At the r²SCAN+rVV10 level, FrNa2NbSe4 (#121) shows a hole effective mass in the ab plane of 2.0 m₀ and a hole effective mass along c of 2.5 m₀.
At the r2SCAN level, HfZr2Fe9 (R-3m) shows a Hf 5d partial density of states at the Fermi level per eV per Hf atom of 0.35, a Zr 4d partial density of states at the Fermi level per eV per Zr atom of 0.34 and a Fe 3d partial density of states at the Fermi level per eV per Fe atom of 0.31.
According to r2SCAN, Sc2Ni2Zn (#71) has a (ρλ)_max (worst transport axis) of 23.1 ×10⁻¹⁶ Ω m².
At the MS0 level, copper molybdate (#15) (remark: doubtful: it includes the strain energy of another functional's geometry) shows a formation enthalpy of -1.62 eV atom⁻¹. Experimentally, CuMoO4 (P-1) has a formation enthalpy of -225 kcal/mol (298 K).
At the optB88-vdW level, H3SBr (#160) (ε_[1-100] = -1.5%, uniaxial) shows a theoretical VBM–CBM gap of 4.89 eV.
At the r2SCAN level, SrNiIn (#12) shows an unscreened plasma frequency of 3.39 eV, a √⟨v_F²⟩ of 4.56 ×10⁵ m/s, a ρ_0λ product of 22.1 ×10⁻¹⁶ Ω m², a lowest Drude plasma frequency of 1.88 eV, a maximum Drude plasma frequency of 4.43 eV and a ρλ product along the best axis of 13.7 ×10⁻¹⁶ Ω m².
At the r2SCAN level, Na6RuF12 (#2) shows a Ru–F nearest-neighbor distance of 1.87 Å, a first-neighbor distance r(F–F) of 2.01 Å and a Na–F nearest-neighbor distance of 2.15 Å.
At the r2SCAN level, the (211) surface plane of A15 Nb3Ir shows an E_surf of 2.82 J/m².
At the r²SCAN+D3(BJ) level, ordered W0.5Mo0.5S1.25Te0.75 (#156) (under uniaxial strain of -2.4% in the [11-20] direction, other dimensions fixed) shows a theoretical VBM–CBM gap of 0.25 eV.
At the r2SCAN level, Sr2Ir3InGa4 (P-4m2) shows a bandwidth of hyperbolic dispersion of 0.00 eV and an average interband ε₂ between 800 and 2500 nm of 41.
At the r2SCAN level, Mg(BF4)F (C2/c) shows a Mg-site V_zz of -3.79 ×10²¹ V/m², an asymmetry parameter of the electric field gradient at Mg of 0.09, a size of the Mg NMR quadrupolar coupling C_Q of 18.2 MHz, a frequency of the uppermost Mg NQR line of 5.47 MHz, a B-site V_zz of -0.123 ×10²¹ V/m² and an asymmetry parameter of the electric field gradient at B of 0.80.
According to r²SCAN with HSE06 band edges, an arsenic monovacancy in ordered ZnSiAs1.5P0.5 (#5) (growth environment most conducive to this defect, lattice site 4c (0.25, 0.76, 0.26)) has a defect formation enthalpy with the Fermi energy at midgap of 2.36 eV.
At the r2SCAN level, LiPd2Al4 (R-3m) shows a mean atomic volume of 15.3 A^3/atom.
At the r2SCAN level, MgCo3B2 (#191) (remark: metallic, and in good metals electrons carry most of the heat) shows a ratio of bulk modulus to shear modulus of 1.72, a longitudinal sound velocity of 7.87 km/s, a transverse wave speed c_T of 4.50 km/s, an average elastic wave velocity v_m of 5.00 km/s, a Debye characteristic temperature of 693 K and a minimum lattice contribution to the thermal conductivity of 2.0 W/m·K.
According to r²SCAN with HSE06 band edges, sulfur on the tin site in Mg2SnS4 (#62) has a (2+/0) charge transition level above the VBM of 1.42 eV, a (2+/0) charge transition level below the CBM of 1.83 eV, an acceptor ionization energy (0/-) of 1.96 eV, a (0/-) charge transition level below the CBM of 1.28 eV, a (-/2-) charge transition level above the VBM of 2.35 eV and a (-/2-) charge transition level below the CBM of 0.90 eV.
According to r2SCAN, Ba2Mg(NH2)6 (#148) has a bulk modulus of 16 GPa.
At the r2SCAN level, Cu8SF6 (#148) (remark: doubtful: two programs disagree under PBEsol) shows a lattice parameter c of 10.33 Å.
According to r²SCAN+rVV10 shifted to the HSE06 gap, K3CeNp2S6 (C2/m) has a theoretical absorption onset relative to the band gap of 0.49 eV, a direct absorption onset at α = 10 μm⁻¹ of 2.36 eV, an α at 589 nm (direct transitions only) of 0.67 per μm and an ideal solar cell efficiency for a 0.5 μm thick absorber with direct absorption only of 18.2 %.
At the LMBJ level, HgZnSe2 (Pmc21) shows a harmonic average of the effective mass of holes over crystal directions of 0.332 m₀.
According to r2SCAN, Ti6IrPd (#139) has an average Bader volume of Ti of 13.7 Å³, an average Bader volume of Ir of 24.4 Å³ and an average Bader volume of Pd of 20.2 Å³.
According to r²SCAN+U+rVV10, nickel hydrazinium sulfate (#2) has a C45 of 1.9 GPa, a C46 of 4.9 GPa and a C56 of 4.1 GPa.
According to PBEsol, the (010) surface plane of RbAg2Cl3 (#71) (8.2 Å thick) has a theoretical minimum direct band gap of 2.128 eV.
According to r2SCAN, Ba2Pd3CuSn4 (P-4m2) has a tin 5s occupation number per atom of 1.6, a mean energy of the filled tin 5s states measured from the Fermi level of -7.28 eV, a tin 5p occupation number per atom of 3.0 and a mean energy of the filled tin 5p states measured from the Fermi level of -2.49 eV.
At the r2SCAN level, Sc2WO6 (P321) shows a maximum polar-mode LO frequency ω_LO of 831 1/cm.
According to r²SCAN+U, LiCaUF8 (I-4) has a bulk modulus of 48 GPa.
According to PBEsol, ZrRuSi (#189) (ε_[11-20] = +4.5%, uniaxial) (remark: doubtful: the k-mesh, or the interpolation on it, may be too coarse) has a reflectance at 589 nm of 54.28 %, a n at 589 nm of 4.173 and an imaginary part of the refractive index at 589 nm of 3.123.
According to r2SCAN, ordered LaCo2Ga0.5Al0.5 (#164) has a mean Bader charge on lanthanum atoms of 1.32 e, a mean Bader charge on cobalt atoms of -0.91 e, a mean Bader charge on gallium atoms of -0.36 e and a mean Bader charge on aluminum atoms of 1.35 e.
According to r2SCAN, Ca2Rh5ZnAs2 (P4/mbm) has an imaginary dielectric function ε_2 (interband only) at 0.5 eV of 64, an imaginary dielectric function ε_2 (interband only) at 0.75 eV of 44, an imaginary dielectric function ε_2 (interband only) at 1 eV of 34, an imaginary dielectric function ε_2 (interband only) at 1.25 eV of 27, an imaginary dielectric function ε_2 (interband only) at 1.5 eV of 20 and an imaginary dielectric function ε_2 (interband only) at 2 eV of 19.
At the r2SCAN level, the (001) surface plane of strontium aluminate (#4) (outermost layer AlO, subsurface Al and, on the other side, outermost layer SrO, subsurface SrO) shows an average surface energy of 1.30 J/m², a filled surface-state level above E_v of 1.06 eV, an E_CBM − E_SS (lowest unoccupied surface state) of 0.13 eV and an isotropic part of the mean tensile surface stress of -0.1 N/m.
According to r²SCAN with HSE06 band edges, SrMg3TiN4 (#88) has a p-type doping limit above the VBM of 1.04 eV and an n-type pinning energy below the conduction band minimum of 0.42 eV.
At the r2SCAN level, Bi3Al5O12 (#230) shows a theoretical smallest direct gap of 3.87 eV and a theoretical E_g^SOC of 3.12 eV.
At the r2SCAN level, LaCo2Sn2B (#123) (constrained to the LaCo2Ga2B lattice) shows an average distance from each atom to its closest neighbor of 2.304 Å and a mean distance between the tin site and the 4 closest atoms of 2.493 Å.